First-principles data

| formula | symmetry | theory | result |
|---|---|---|---|
| BaAu3Ga2 | Cmcm, No. 63 | r2SCAN | Ba 5p orbital occupancy per atom 6.0; Ba 5p-band center vs. E_F (occupied states) -14.03 eV; Au 5d orbital occupancy per atom 9.6; Au 5d-band center vs. E_F (occupied states) -4.93 eV; Ga 4s orbital occupancy per atom 1.3; Ga 4s-band center vs. E_F (occupied states) -6.81 eV |
| Nb3V(PO4)6 | P1, No. 1 | r2SCAN+U | O 2p orbital occupancy per atom 5.0; band center ε_2p − E_VBM of occupied O states -4.84 eV |
| CaPdGa2Ge | Imm2 | r2SCAN | Ge 4s orbital occupancy per atom 1.3; Ge 4s-band center vs. E_F (occupied states) -9.07 eV; Ge 4p orbital occupancy per atom 3.2; Ge 4p-band center vs. E_F (occupied states) -3.19 eV |
| Nb2CuZn | P4/mmm, No. 123 | r2SCAN | Nb 4d orbital occupancy per atom 4.6; Nb 4d-band center vs. E_F (occupied states) -2.03 eV; Cu 3d orbital occupancy per atom 9.6; Cu 3d-band center vs. E_F (occupied states) -3.38 eV; Zn 3d orbital occupancy per atom 9.9; Zn 3d-band center vs. E_F (occupied states) -7.24 eV |
| La5Ag2Zn | I4/mcm, No. 140 | r2SCAN | La 5d orbital occupancy per atom 2.4; La 5d-band center vs. E_F (occupied states) -1.21 eV; La 4f orbital occupancy per atom 0.1; La 4f-band center vs. E_F (occupied states) -0.97 eV; Ag 4d orbital occupancy per atom 9.7; Ag 4d-band center vs. E_F (occupied states) -5.13 eV |
| LiLa2Ge4Si2 | Cmmm | r2SCAN | La 5d orbital occupancy per atom 2.2; La 5d-band center vs. E_F (occupied states) -2.52 eV; La 4f orbital occupancy per atom 0.2; La 4f-band center vs. E_F (occupied states) -1.55 eV; Ge 4s orbital occupancy per atom 1.5; Ge 4s-band center vs. E_F (occupied states) -8.19 eV |
| C13H10ClN3OS | P-1, No. 2 | r2SCAN+rVV10 | C 2p orbital occupancy per atom 2.6; band center ε_2p − E_VBM of occupied C states -5.30 eV; H 1s orbital occupancy per atom 0.7; band center ε_1s − E_VBM of occupied H states -6.42 eV; O 2p orbital occupancy per atom 4.6; band center ε_2p − E_VBM of occupied O states -3.91 eV |
| Sc2CuAg3 | P4mm | r2SCAN | Sc 3d orbital occupancy per atom 1.9; Sc 3d-band center vs. E_F (occupied states) -1.97 eV; Cu 3d orbital occupancy per atom 9.7; Cu 3d-band center vs. E_F (occupied states) -3.02 eV; Ag 4d orbital occupancy per atom 9.8; Ag 4d-band center vs. E_F (occupied states) -5.33 eV |